monoclinic Ca2(BO3)Cl (space group #14), conduction electrons by r2SCAN + SOC => Seebeck coefficient (1e+18 cm⁻³ doping, 900 K) -558 μV K⁻¹, Seebeck coefficient (1e+19 cm⁻³ doping, 900 K) -361 μV K⁻¹, Seebeck coefficient (1e+20 cm⁻³ doping, 900 K) -179 μV K⁻¹, Seebeck coefficient (1e+21 cm⁻³ doping, 900 K) -83 μV K⁻¹
triclinic Al2Si4O10(O2) (space group #2), hole carriers by HSE06 + SOC (remark: The holes are so heavy that they may hop rather than move in bands, which the calculation assumes) => Seebeck coefficient (1e+18 cm⁻³ doping, 900 K) 785 μV K⁻¹, Seebeck coefficient (1e+19 cm⁻³ doping, 900 K) 586 μV K⁻¹, Seebeck coefficient (1e+20 cm⁻³ doping, 900 K) 387 μV K⁻¹, Seebeck coefficient (1e+21 cm⁻³ doping, 900 K) 180 μV K⁻¹
orthorhombic Rh2S3 (rhodium sulfide) (space group #60), hole carriers by HSE06 + SOC => Seebeck coefficient (1e+18 cm⁻³ doping, 900 K) 592 μV K⁻¹, Seebeck coefficient (1e+19 cm⁻³ doping, 900 K) 445 μV K⁻¹, Seebeck coefficient (1e+20 cm⁻³ doping, 900 K) 264 μV K⁻¹, Seebeck coefficient (1e+21 cm⁻³ doping, 900 K) 142 μV K⁻¹
orthorhombic Ba2Lu2O5 (barium lutetium oxide) (space group #46), conduction electrons by HSE06 + SOC => Seebeck coefficient (1e+18 cm⁻³ doping, 900 K) -554 μV K⁻¹, Seebeck coefficient (1e+19 cm⁻³ doping, 900 K) -357 μV K⁻¹, Seebeck coefficient (1e+20 cm⁻³ doping, 900 K) -173 μV K⁻¹
Ca6Si2O (space group Fm-3m), holes by HSE06 + SOC => Seebeck coefficient (1e+18 cm⁻³ doping, 900 K) -276 μV K⁻¹, Seebeck coefficient (1e+19 cm⁻³ doping, 900 K) 305 μV K⁻¹, Seebeck coefficient (1e+20 cm⁻³ doping, 900 K) 393 μV K⁻¹, Seebeck coefficient (1e+21 cm⁻³ doping, 900 K) 204 μV K⁻¹
Cu2HgIn2S5 (space group Cm), holes by r2SCAN + SOC (remark: The undoped crystal's own electrons and holes change the coefficient by 10 μV/K or more up to 10¹⁹ per cm³ at 300 K, up to 10²⁰ at 600 K and up to 10²⁰ at 900 K, and the second set's often at heavier doping and lower temperature too. Those values, of which some even have their sign reversed, hang on the gap, and on giving electrons and holes the same relaxation time. r2SCAN can close a real gap) => Seebeck coefficient (1e+18 cm⁻³ doping, 900 K) -60 μV K⁻¹, Seebeck coefficient (1e+19 cm⁻³ doping, 900 K) -42 μV K⁻¹, Seebeck coefficient (1e+20 cm⁻³ doping, 900 K) 117 μV K⁻¹, Seebeck coefficient (1e+21 cm⁻³ doping, 900 K) 125 μV K⁻¹
hexagonal BaO (barium oxide) (space group #194), hole carriers by HSE06 + SOC => Seebeck coefficient (1e+18 cm⁻³ doping, 900 K) 808 μV K⁻¹, Seebeck coefficient (1e+19 cm⁻³ doping, 900 K) 609 μV K⁻¹, Seebeck coefficient (1e+20 cm⁻³ doping, 900 K) 412 μV K⁻¹, Seebeck coefficient (1e+21 cm⁻³ doping, 900 K) 221 μV K⁻¹
La4YN5 (space group I4), holes by r2SCAN + SOC (remark: The undoped crystal's own electrons and holes change the coefficient by 10 μV/K or more up to 10¹⁹ per cm³ at 600 K and up to 10²⁰ at 900 K, and the second set's often at heavier doping and lower temperature too. Those values, of which some even have their sign reversed, hang on the gap, and on giving electrons and holes the same relaxation time. r2SCAN usually makes a gap too narrow. HSE06 gives these bands a gap of 0.92 eV) => Seebeck coefficient (1e+18 cm⁻³ doping, 900 K) -121 μV K⁻¹, Seebeck coefficient (1e+19 cm⁻³ doping, 900 K) 79 μV K⁻¹, Seebeck coefficient (1e+20 cm⁻³ doping, 900 K) 357 μV K⁻¹, Seebeck coefficient (1e+21 cm⁻³ doping, 900 K) 188 μV K⁻¹
cubic Si7C (space group #215), conduction electrons by HSE06 + SOC => Seebeck coefficient (1e+18 cm⁻³ doping, 900 K) 16 μV K⁻¹, Seebeck coefficient (1e+19 cm⁻³ doping, 900 K) -76 μV K⁻¹, Seebeck coefficient (1e+20 cm⁻³ doping, 900 K) -125 μV K⁻¹
monoclinic BaGaAlO4 (barium gallium aluminum oxide) (space group #5), conduction electrons by r2SCAN + SOC => Seebeck coefficient (1e+18 cm⁻³ doping, 900 K) -528 μV K⁻¹, Seebeck coefficient (1e+19 cm⁻³ doping, 900 K) -332 μV K⁻¹, Seebeck coefficient (1e+20 cm⁻³ doping, 900 K) -151 μV K⁻¹
MgSb4Se7 (space group C2/m), electrons by r2SCAN + SOC (remark: The undoped crystal's own electrons and holes change the coefficient by 10 μV/K or more up to 10¹⁸ per cm³ at 600 K and up to 10¹⁹ at 900 K, and the second set's often at heavier doping and lower temperature too. Those values hang on the gap, and on giving electrons and holes the same relaxation time. r2SCAN usually makes a gap too narrow. HSE06 gives these bands a gap of 0.57 eV) => Seebeck coefficient (1e+18 cm⁻³ doping, 900 K) -162 μV K⁻¹, Seebeck coefficient (1e+19 cm⁻³ doping, 900 K) -242 μV K⁻¹, Seebeck coefficient (1e+20 cm⁻³ doping, 900 K) -147 μV K⁻¹
tetragonal Y2Zr8O19 (yttrium zirconium oxide) (space group #115), conduction electrons by r2SCAN + SOC => Seebeck coefficient (1e+18 cm⁻³ doping, 900 K) -548 μV K⁻¹, Seebeck coefficient (1e+19 cm⁻³ doping, 900 K) -350 μV K⁻¹, Seebeck coefficient (1e+20 cm⁻³ doping, 900 K) -162 μV K⁻¹
triclinic BiZn2VO6 (bismuth zinc vanadium oxide) (space group #2), hole carriers by r2SCAN + SOC => Seebeck coefficient (1e+18 cm⁻³ doping, 900 K) 824 μV K⁻¹, Seebeck coefficient (1e+19 cm⁻³ doping, 900 K) 626 μV K⁻¹, Seebeck coefficient (1e+20 cm⁻³ doping, 900 K) 428 μV K⁻¹, Seebeck coefficient (1e+21 cm⁻³ doping, 900 K) 229 μV K⁻¹
rhombohedral Mg4TeSe3 (space group #160), hole carriers by r2SCAN + SOC => Seebeck coefficient (1e+18 cm⁻³ doping, 900 K) 556 μV K⁻¹, Seebeck coefficient (1e+19 cm⁻³ doping, 900 K) 358 μV K⁻¹, Seebeck coefficient (1e+20 cm⁻³ doping, 900 K) 166 μV K⁻¹, Seebeck coefficient (1e+21 cm⁻³ doping, 900 K) 70 μV K⁻¹
orthorhombic Li3BS3 (space group #62), conduction electrons by r2SCAN + SOC => Seebeck coefficient (1e+18 cm⁻³ doping, 900 K) -749 μV K⁻¹, Seebeck coefficient (1e+19 cm⁻³ doping, 900 K) -551 μV K⁻¹, Seebeck coefficient (1e+20 cm⁻³ doping, 900 K) -353 μV K⁻¹, Seebeck coefficient (1e+21 cm⁻³ doping, 900 K) -158 μV K⁻¹
tetragonal Ag2ZnGeSe4 (space group #82), conduction electrons by HSE06 + SOC => Seebeck coefficient (1e+18 cm⁻³ doping, 900 K) -380 μV K⁻¹, Seebeck coefficient (1e+19 cm⁻³ doping, 900 K) -195 μV K⁻¹, Seebeck coefficient (1e+20 cm⁻³ doping, 900 K) -77 μV K⁻¹
rhombohedral SrC2O2N2 (space group #161), hole carriers by HSE06 + SOC => Seebeck coefficient (1e+18 cm⁻³ doping, 900 K) 810 μV K⁻¹, Seebeck coefficient (1e+19 cm⁻³ doping, 900 K) 612 μV K⁻¹, Seebeck coefficient (1e+20 cm⁻³ doping, 900 K) 413 μV K⁻¹, Seebeck coefficient (1e+21 cm⁻³ doping, 900 K) 212 μV K⁻¹
orthorhombic Tl2SnO3 (thallium tin oxide) (space group #62), hole carriers by r2SCAN + SOC => Seebeck coefficient (1e+18 cm⁻³ doping, 900 K) 676 μV K⁻¹, Seebeck coefficient (1e+19 cm⁻³ doping, 900 K) 479 μV K⁻¹, Seebeck coefficient (1e+20 cm⁻³ doping, 900 K) 281 μV K⁻¹, Seebeck coefficient (1e+21 cm⁻³ doping, 900 K) 90 μV K⁻¹
orthorhombic GaVO4 (gallium vanadium oxide) (space group #63), hole carriers by r2SCAN + SOC => Seebeck coefficient (1e+18 cm⁻³ doping, 900 K) 761 μV K⁻¹, Seebeck coefficient (1e+19 cm⁻³ doping, 900 K) 563 μV K⁻¹, Seebeck coefficient (1e+20 cm⁻³ doping, 900 K) 367 μV K⁻¹, Seebeck coefficient (1e+21 cm⁻³ doping, 900 K) 188 μV K⁻¹
perovskite BaHfS3, conduction electrons by r2SCAN + SOC => Seebeck coefficient (1e+18 cm⁻³ doping, 900 K) -668 μV K⁻¹, Seebeck coefficient (1e+19 cm⁻³ doping, 900 K) -470 μV K⁻¹, Seebeck coefficient (1e+20 cm⁻³ doping, 900 K) -280 μV K⁻¹, Seebeck coefficient (1e+21 cm⁻³ doping, 900 K) -108 μV K⁻¹
monoclinic KLaPdO3 (potassium lanthanum palladium oxide) (space group #12), conduction electrons by HSE06 + SOC => Seebeck coefficient (1e+18 cm⁻³ doping, 900 K) -700 μV K⁻¹, Seebeck coefficient (1e+19 cm⁻³ doping, 900 K) -501 μV K⁻¹, Seebeck coefficient (1e+20 cm⁻³ doping, 900 K) -304 μV K⁻¹, Seebeck coefficient (1e+21 cm⁻³ doping, 900 K) -120 μV K⁻¹
triclinic GaAl3O6 (gallium aluminum oxide) (space group #2), hole carriers by r2SCAN + SOC => Seebeck coefficient (1e+18 cm⁻³ doping, 900 K) 799 μV K⁻¹, Seebeck coefficient (1e+19 cm⁻³ doping, 900 K) 601 μV K⁻¹, Seebeck coefficient (1e+20 cm⁻³ doping, 900 K) 403 μV K⁻¹, Seebeck coefficient (1e+21 cm⁻³ doping, 900 K) 208 μV K⁻¹
Ba2SrSnS4 (space group Imma), electrons by r2SCAN + SOC => Seebeck coefficient (1e+18 cm⁻³ doping, 900 K) -623 μV K⁻¹, Seebeck coefficient (1e+19 cm⁻³ doping, 900 K) -426 μV K⁻¹, Seebeck coefficient (1e+20 cm⁻³ doping, 900 K) -247 μV K⁻¹, Seebeck coefficient (1e+21 cm⁻³ doping, 900 K) -109 μV K⁻¹
trigonal La6MgSn2S14 (lanthanum magnesium tin sulfide) (space group #143), hole carriers by r2SCAN + SOC => Seebeck coefficient (1e+18 cm⁻³ doping, 900 K) 684 μV K⁻¹, Seebeck coefficient (1e+19 cm⁻³ doping, 900 K) 487 μV K⁻¹, Seebeck coefficient (1e+20 cm⁻³ doping, 900 K) 294 μV K⁻¹, Seebeck coefficient (1e+21 cm⁻³ doping, 900 K) 131 μV K⁻¹
bromellite (BeO), conduction electrons by r2SCAN + SOC => Seebeck coefficient (1e+18 cm⁻³ doping, 900 K) -570 μV K⁻¹, Seebeck coefficient (1e+19 cm⁻³ doping, 900 K) -373 μV K⁻¹, Seebeck coefficient (1e+20 cm⁻³ doping, 900 K) -186 μV K⁻¹
rhombohedral HgCd4Se5 (mercury cadmium selenide) (space group #160), conduction electrons by HSE06 + SOC => Seebeck coefficient (1e+18 cm⁻³ doping, 900 K) -335 μV K⁻¹, Seebeck coefficient (1e+19 cm⁻³ doping, 900 K) -159 μV K⁻¹
orthorhombic Zn(NH3)CO3 (space group #33), hole carriers by HSE06 + SOC (remark: The holes are so heavy that they may hop rather than move in bands, which the calculation assumes) => Seebeck coefficient (1e+18 cm⁻³ doping, 900 K) 821 μV K⁻¹, Seebeck coefficient (1e+19 cm⁻³ doping, 900 K) 623 μV K⁻¹, Seebeck coefficient (1e+20 cm⁻³ doping, 900 K) 424 μV K⁻¹, Seebeck coefficient (1e+21 cm⁻³ doping, 900 K) 226 μV K⁻¹
rhombohedral CaMgIn4S8 (calcium magnesium indium sulfide) (space group #160), conduction electrons by r2SCAN + SOC => Seebeck coefficient (1e+18 cm⁻³ doping, 900 K) -398 μV K⁻¹, Seebeck coefficient (1e+19 cm⁻³ doping, 900 K) -211 μV K⁻¹, Seebeck coefficient (1e+20 cm⁻³ doping, 900 K) -74 μV K⁻¹
tetragonal CuGa3As2Se2 (space group #115), hole carriers by HSE06 + SOC => Seebeck coefficient (1e+18 cm⁻³ doping, 900 K) 624 μV K⁻¹, Seebeck coefficient (1e+19 cm⁻³ doping, 900 K) 462 μV K⁻¹, Seebeck coefficient (1e+20 cm⁻³ doping, 900 K) 272 μV K⁻¹, Seebeck coefficient (1e+21 cm⁻³ doping, 900 K) 120 μV K⁻¹
rhombohedral Ga3O3(PO4) (space group #160), hole carriers by HSE06 + SOC => Seebeck coefficient (1e+18 cm⁻³ doping, 900 K) 865 μV K⁻¹, Seebeck coefficient (1e+19 cm⁻³ doping, 900 K) 667 μV K⁻¹, Seebeck coefficient (1e+20 cm⁻³ doping, 900 K) 468 μV K⁻¹, Seebeck coefficient (1e+21 cm⁻³ doping, 900 K) 271 μV K⁻¹
rhombohedral SrMg(SO4)2 (space group #148), conduction electrons by HSE06 + SOC => Seebeck coefficient (1e+18 cm⁻³ doping, 900 K) -542 μV K⁻¹, Seebeck coefficient (1e+19 cm⁻³ doping, 900 K) -345 μV K⁻¹, Seebeck coefficient (1e+20 cm⁻³ doping, 900 K) -163 μV K⁻¹
hexagonal LiN3·H2O (space group #193), conduction electrons by HSE06 + SOC => Seebeck coefficient (1e+18 cm⁻³ doping, 900 K) -691 μV K⁻¹, Seebeck coefficient (1e+19 cm⁻³ doping, 900 K) -493 μV K⁻¹, Seebeck coefficient (1e+20 cm⁻³ doping, 900 K) -296 μV K⁻¹, Seebeck coefficient (1e+21 cm⁻³ doping, 900 K) -111 μV K⁻¹